Task: estimate the r²SCAN with independent particles and HSE06's gap, at long wavelengths result for Ba2La2Se5 (space group Cmce).
Answer: long-wavelength birefringence in the independent-particle approximation 0.040 and static refractive index in the independent-particle approximation 2.53

Q: What does r²SCAN+U with independent particles and r²SCAN+U's gap, at long wavelengths give for orthorhombic Al2VO5 (space group Cmcm)?
A: The long-wavelength birefringence in the independent-particle approximation is 0.064 and the static refractive index in the independent-particle approximation is 2.13.

Task: estimate the r²SCAN with independent particles and HSE06's gap, at long wavelengths result for tetragonal BeSnP2 (space group I-42d).
Answer: long-wavelength birefringence in the independent-particle approximation 0.123 and static refractive index in the independent-particle approximation 3.08

Q: What does r²SCAN+rVV10 with independent particles and HSE06's gap, at long wavelengths give for orthorhombic Ca5Al2Sb6 (space group Pbam)?
A: The long-wavelength birefringence in the independent-particle approximation is 0.369 and the static refractive index in the independent-particle approximation is 3.41.